Calculated properties

| compound | space group | experimental value | method | result |
|---|---|---|---|---|
| Zn$_2$Ni$_9$O$_{13}$ | C2/m, monoclinic | - | r²SCAN+U | E_above_hull 91 meV per atom; electronic DOS g(E$_F$) 0.18 per eV per atom; unenhanced Sommerfeld coefficient γ 10.3 mJ/(mol K²); density 6.47 g/cm3 |
| La3Al2Si3 | Cmcm | - | r2SCAN | E_above_hull 89 meV per atom; cohesive energy 4.79 eV per atom; electronic DOS g(E$_F$) 0.42 per eV per atom; unenhanced Sommerfeld coefficient γ 7.92 mJ/(mol K²); density 4.77 g/cm3 |
| ordered Sr$_{0.5}$Ca$_{0.5}$Ni$_4$Sn$_2$ | I422, tetragonal | - | r2SCAN | E_above_hull 10 meV per atom; cohesive energy 4.17 eV per atom; electronic DOS g(E$_F$) 0.63 per eV per atom; unenhanced Sommerfeld coefficient γ 10.36 mJ/(mol K²); density 7.66 g/cm3; energy of formation including the spin-orbit interaction -0.300 eV per atom |
| Sc$_2$Ru$_5$B$_2$Sb | P4/mbm, tetragonal | - | r2SCAN | E_above_hull 33 meV per atom; cohesive energy 6.05 eV per atom; electronic DOS g(E$_F$) 0.53 per eV per atom; unenhanced Sommerfeld coefficient γ 12.6 mJ/(mol K²); density 8.96 g/cm3; energy of formation including the spin-orbit interaction -0.603 eV per atom |
| Gd$_3$Ru$_2$Ge$_3$ | Cmcm, orthorhombic | - | r2SCAN | E_above_hull 14 meV per atom; cohesive energy 5.31 eV per atom; electronic DOS g(E$_F$) 0.44 per eV per atom; unenhanced Sommerfeld coefficient γ 8.24 mJ/(mol K²); density 9.02 g/cm3 |
| Y$_3$In$_2$Te$_6$ | C2/m, monoclinic | - | r²SCAN+rVV10 | E_above_hull 59 meV per atom; cohesive energy 4.24 eV per atom; electronic DOS g(E$_F$) 0.37 per eV per atom; unenhanced Sommerfeld coefficient γ 9.7 mJ/(mol K²); density 5.62 g/cm3; energy of formation including the spin-orbit interaction -1.202 eV per atom |
| HfNi$_4$Ru | F$\bar{4}$3m, cubic | - | r2SCAN | E_above_hull 65 meV per atom; cohesive energy 5.48 eV per atom; electronic DOS g(E$_F$) 1.26 per eV per atom; unenhanced Sommerfeld coefficient γ 17.88 mJ/(mol K²); density 11.39 g/cm3; energy of formation including the spin-orbit interaction -0.272 eV per atom |
| Ni$_3$Pt$_4$Sn | I4/mmm, tetragonal | - | r2SCAN | E_above_hull 27 meV per atom; cohesive energy 5.22 eV per atom; electronic DOS g(E$_F$) 0.79 per eV per atom; unenhanced Sommerfeld coefficient γ 14.88 mJ/(mol K²); density 15.76 g/cm3; energy of formation including the spin-orbit interaction -0.204 eV per atom |
| CaY4Pd5 | P4/mmm | - | r2SCAN | E_above_hull 17 meV per atom; cohesive energy 4.76 eV per atom; electronic DOS g(E$_F$) 0.56 per eV per atom; unenhanced Sommerfeld coefficient γ 13.3 mJ/(mol K²); density 7.15 g/cm3 |
| ScZn$_4$Ga$_2$ | Cmmm, orthorhombic | - | r2SCAN | E_above_hull 64 meV per atom; cohesive energy 2.46 eV per atom; electronic DOS g(E$_F$) 0.29 per eV per atom; unenhanced Sommerfeld coefficient γ 4.83 mJ/(mol K²); density 6.58 g/cm3 |
| Ca$_2$MgAu$_3$Ga$_4$ | P$\bar{4}$m2, tetragonal | - | r2SCAN | E_above_hull 66 meV per atom; cohesive energy 3.32 eV per atom; electronic DOS g(E$_F$) 0.45 per eV per atom; unenhanced Sommerfeld coefficient γ 10.7 mJ/(mol K²); density 7.94 g/cm3; energy of formation including the spin-orbit interaction -0.589 eV per atom |
| CaGaSi | P63/mmc | CaGaSi (phase not stated): Sommerfeld coefficient 3.9 mJ/(mol K²) | r2SCAN | E_above_hull 0.0 meV per atom; cohesive energy 3.73 eV per atom; electronic DOS g(E$_F$) 0.39 per eV per atom; unenhanced Sommerfeld coefficient γ 2.79 mJ/(mol K²); density 3.55 g/cm3 |
| KCu$_2$PdBr$_8$ | P$\bar{1}$, triclinic | - | r²SCAN+rVV10 | E_above_hull 93 meV per atom; cohesive energy 2.71 eV per atom; electronic DOS g(E$_F$) 0.33 per eV per atom; unenhanced Sommerfeld coefficient γ 9.2 mJ/(mol K²); density 4.34 g/cm3 |
| LaSc$_2$Cu$_9$ | P6$_3$/mmc, hexagonal | - | r2SCAN | E_above_hull 33 meV per atom; cohesive energy 4.10 eV per atom; electronic DOS g(E$_F$) 0.70 per eV per atom; unenhanced Sommerfeld coefficient γ 19.9 mJ/(mol K²); density 7.33 g/cm3 |
| Ba3YPt2O9 | P-3m1 | - | r2SCAN | E_above_hull 49 meV per atom; cohesive energy 5.35 eV per atom; electronic DOS g(E$_F$) 0.56 per eV per atom; unenhanced Sommerfeld coefficient γ 19.7 mJ/(mol K²); density 8.09 g/cm3; energy of formation including the spin-orbit interaction -2.228 eV per atom |
| Na3Cr2VTe6 | C2/m | - | r²SCAN+rVV10 | E_above_hull 13 meV per atom; cohesive energy 3.32 eV per atom; electronic DOS g(E$_F$) 0.31 per eV per atom; unenhanced Sommerfeld coefficient γ 8.9 mJ/(mol K²); density 5.28 g/cm3; energy of formation including the spin-orbit interaction -0.745 eV per atom |
| Y3AgC | Pm-3m | - | r2SCAN | E_above_hull 81 meV per atom; cohesive energy 4.87 eV per atom; electronic DOS g(E$_F$) 0.68 per eV per atom; unenhanced Sommerfeld coefficient γ 8.00 mJ/(mol K²); density 5.47 g/cm3 |
| CaAu$_4$Sn | F$\bar{4}$3m, cubic | - | r2SCAN | E_above_hull 62 meV per atom; cohesive energy 3.57 eV per atom; electronic DOS g(E$_F$) 0.20 per eV per atom; unenhanced Sommerfeld coefficient γ 2.82 mJ/(mol K²); density 12.69 g/cm3; energy of formation including the spin-orbit interaction -0.405 eV per atom |
| NbCo$_2$B$_4$ | Immm, orthorhombic | - | r2SCAN | E_above_hull 10 meV per atom; cohesive energy 6.29 eV per atom; electronic DOS g(E$_F$) 0.24 per eV per atom; unenhanced Sommerfeld coefficient γ 3.99 mJ/(mol K²); density 7.19 g/cm3 |
| intermetallic La6NiRhIn2 | No. 2 | - | r2SCAN | E_above_hull 74 meV per atom; cohesive energy 4.31 eV per atom; electronic DOS g(E$_F$) 0.78 per eV per atom; unenhanced Sommerfeld coefficient γ 18.3 mJ/(mol K²); density 6.30 g/cm3 |
| Ca$_2$MgAsN | P4/mmm, tetragonal | - | r2SCAN | E_above_hull 40 meV per atom; cohesive energy 3.87 eV per atom; electronic DOS g(E$_F$) 0.005 per eV per atom; unenhanced Sommerfeld coefficient γ 0.060 mJ/(mol K²); density 3.35 g/cm3 |
| vanadium metal (V) | Pm$\bar{3}$n, cubic | V (Im-3m): cohesive energy 5.33 eV per atom (sublimation energy), density 6 g/cm³ (298 K); V (bcc, Im-3m): Sommerfeld coefficient 9.8 mJ/(mol K²) | r2SCAN | E_above_hull 41 meV per atom; cohesive energy 4.63 eV per atom; electronic DOS g(E$_F$) 0.75 per eV per atom; unenhanced Sommerfeld coefficient γ 1.78 mJ/(mol K²); density 6.26 g/cm3 |
| CaNi3ZnAl | P2/m | - | r2SCAN | E_above_hull 43 meV per atom; cohesive energy 3.86 eV per atom; electronic DOS g(E$_F$) 0.53 per eV per atom; unenhanced Sommerfeld coefficient γ 7.44 mJ/(mol K²); density 5.79 g/cm3 |
| Hf$_8$FeCo$_2$ | C2/m, monoclinic | - | r2SCAN | E_above_hull 107 meV per atom; cohesive energy 5.99 eV per atom; electronic DOS g(E$_F$) 0.61 per eV per atom; unenhanced Sommerfeld coefficient γ 15.7 mJ/(mol K²); density 12.88 g/cm3; energy of formation including the spin-orbit interaction -0.083 eV per atom |
| La$_5$Rh$_2$Ga$_5$ | C2/m, monoclinic | - | r2SCAN | E_above_hull 104 meV per atom; cohesive energy 4.42 eV per atom; electronic DOS g(E$_F$) 0.80 per eV per atom; unenhanced Sommerfeld coefficient γ 22.7 mJ/(mol K²); density 6.96 g/cm3 |
| Co$_3$Ni | Pm$\bar{3}$m, cubic | - | r2SCAN | E_above_hull 14 meV per atom; cohesive energy 4.72 eV per atom; electronic DOS g(E$_F$) 0.73 per eV per atom; unenhanced Sommerfeld coefficient γ 6.92 mJ/(mol K²); density 9.14 g/cm3 |
| YScNiRh | F$\bar{4}$3m, cubic | - | r2SCAN | E_above_hull 93 meV per atom; cohesive energy 5.19 eV per atom; electronic DOS g(E$_F$) 0.57 per eV per atom; unenhanced Sommerfeld coefficient γ 5.36 mJ/(mol K²); density 6.85 g/cm3 |
| HfRhPtGa | I$\bar{4}$m2, tetragonal | - | r2SCAN | E_above_hull 53 meV per atom; cohesive energy 6.06 eV per atom; electronic DOS g(E$_F$) 0.12 per eV per atom; unenhanced Sommerfeld coefficient γ 1.12 mJ/(mol K²); density 14.45 g/cm3; energy of formation including the spin-orbit interaction -0.970 eV per atom |
| CoTa$_4$S$_8$ | P6$_3$/mmc, hexagonal | - | r2SCAN | E_above_hull 0.0 meV per atom; cohesive energy 5.81 eV per atom; electronic DOS g(E$_F$) 0.30 per eV per atom; unenhanced Sommerfeld coefficient γ 9.1 mJ/(mol K²); density 7.47 g/cm3; energy of formation including the spin-orbit interaction -1.172 eV per atom |
| Y$_2$MoCrSi$_2$C | Cm, monoclinic | - | r2SCAN | E_above_hull 23 meV per atom; cohesive energy 5.51 eV per atom; electronic DOS g(E$_F$) 0.32 per eV per atom; unenhanced Sommerfeld coefficient γ 5.25 mJ/(mol K²); density 5.54 g/cm3 |
| LiPa$_2$Pt$_3$ | C2/m, monoclinic | - | r2SCAN | E_above_hull 0.0 meV per atom; cohesive energy 6.20 eV per atom; electronic DOS g(E$_F$) 0.88 per eV per atom; unenhanced Sommerfeld coefficient γ 12.48 mJ/(mol K²); density 15.02 g/cm3; energy of formation including the spin-orbit interaction -0.996 eV per atom |
| YCm$_4$N$_5$ | I4/m, tetragonal | - | r2SCAN | E_above_hull 8 meV per atom; cohesive energy 5.96 eV per atom; electronic DOS g(E$_F$) 0.08 per eV per atom; unenhanced Sommerfeld coefficient γ 0.23 ×10⁻⁴ k_B/K per atom; density 12.13 g/cm3; total moment μ$_{tot}$ 27.99 μB per formula unit |